Crystal, Symmetry, Functional, E_hull [meV/atom], Cohesive energy Ec [eV per atom], Density of states at the Fermi energy [per eV per atom], Bare Sommerfeld coefficient [mJ/(mol K²)], ρ_calc [g/cc], Energy of formation including the spin-orbit interaction [eV per atom]
Ac3Ga6O14, P321, r²SCAN, 41, 5.50, 0.44, 24.2, 6.96, -2.570